First-principles data

orthorhombic In3Sn [Pmmn, No. 59] | MS-B86bl | conventional cell volume: 213.6 Å³ | number of formula units Z: 2